α-GaLiO<sub>2</sub> was studied in PBEsol, where its C<sub>33</sub> equals 212.5 GPa, its C<sub>44</sub> equals 53.46 GPa, its VRH Poisson's ratio equals 0.246, its longitudinal sound speed in the polycrystalline material equals 6.912 km/s, its transverse wave speed c<sub>T</sub> in a polycrystalline solid equals 4.012 km/s and its Debye temperature from elastic wave velocities equals 641.2 K. Experimentally, GaLiO2 (orthorhombic, class 2mm, Pna21) has a transverse speed of sound of 3500 m/s (piezoelectrically stiffened shear mode v4D).

Ca<sub>2</sub>NH in No. 166 was studied in PBEsol, where its C<sub>33</sub> equals 78.97 GPa, its C<sub>44</sub> equals 31.36 GPa, its VRH Poisson's ratio equals 0.205, its longitudinal sound speed in the polycrystalline material equals 6.582 km/s, its transverse wave speed c<sub>T</sub> in a polycrystalline solid equals 4.011 km/s and its Debye temperature from elastic wave velocities equals 528.4 K.

Within PBEsol, ZnSiN<sub>2</sub> in No. 160 (biaxial ε<sub>∥</sub> = -4.5%, (0001) plane) is found to have a C<sub>33</sub> of 468.9 GPa, a C<sub>44</sub> of 72.13 GPa, a strain energy E<sub>s</sub> of 59.91 meV per atom, a mean in-plane stress (negative in compression) of -21.06 GPa, a VRH Poisson's ratio of 0.318 and a longitudinal sound speed in the polycrystalline material of 8.452 km/s.

Within PBE, ordered Cd<sub>0.5</sub>Zn<sub>0.5</sub>Se in No. 156 (keeping the CdZnS<sub>2</sub> lattice) is found to have a C<sub>33</sub> of 137.5 GPa, a C<sub>44</sub> of 7.07 GPa, a VRH Poisson's ratio of 0.458, a longitudinal sound speed in the polycrystalline material of 4.085 km/s, a transverse wave speed c<sub>T</sub> in a polycrystalline solid of 1.135 km/s and a Debye temperature from elastic wave velocities of 135.4 K.

Within r2SCAN, Hf2ZrTaN4 in I-4m2 is found to have a C<sub>33</sub> of 636.1 GPa, a C<sub>44</sub> of 112.7 GPa, a VRH Poisson's ratio of 0.271, a longitudinal sound speed in the polycrystalline material of 6.365 km/s, a transverse wave speed c<sub>T</sub> in a polycrystalline solid of 3.568 km/s and a Debye temperature from elastic wave velocities of 524.8 K.

Within PBEsol, CdCSe<sub>3</sub> in No. 167 is found to have a C<sub>33</sub> of 45.20 GPa, a C<sub>44</sub> of 11.92 GPa, a VRH Poisson's ratio of 0.357, a longitudinal sound speed in the polycrystalline material of 3.526 km/s, a transverse wave speed c<sub>T</sub> in a polycrystalline solid of 1.661 km/s and a Debye temperature from elastic wave velocities of 196.0 K.

Within PBEsol, CsO3Br in R3m is found to have a C<sub>33</sub> of 25.40 GPa, a C<sub>44</sub> of 10.22 GPa, a VRH Poisson's ratio of 0.255, a longitudinal sound speed in the polycrystalline material of 2.702 km/s, a transverse wave speed c<sub>T</sub> in a polycrystalline solid of 1.549 km/s and a Debye temperature from elastic wave velocities of 189.9 K.

CaCN<sub>2</sub> in No. 166 was studied in r2SCAN, where its C<sub>33</sub> equals 221.4 GPa, its C<sub>44</sub> equals 6.45 GPa and its VRH Poisson's ratio equals 0.380.

Al<sub>2</sub>Mo<sub>3</sub>TiC<sub>2</sub> in No. 156 was studied in r2SCAN, where its C<sub>33</sub> equals 329.2 GPa, its C<sub>44</sub> equals 148.1 GPa, its VRH Poisson's ratio equals 0.226, its longitudinal sound speed in the polycrystalline material equals 7.462 km/s, its transverse wave speed c<sub>T</sub> in a polycrystalline solid equals 4.440 km/s and its Debye temperature from elastic wave velocities equals 617.9 K.

Within PBEsol, hexagonal La<sub>2</sub>O<sub>3</sub> (at 2 gigapascals) is found to have a C<sub>33</sub> of 138.5 GPa, a C<sub>44</sub> of 69.52 GPa, a VRH Poisson's ratio of 0.340, a longitudinal sound speed in the polycrystalline material of 5.324 km/s, a transverse wave speed c<sub>T</sub> in a polycrystalline solid of 2.624 km/s and a Debye temperature from elastic wave velocities of 350.0 K. In experiments on La2O3 (P-3m1) at ambient pressure, the Debye temperature is 433 K.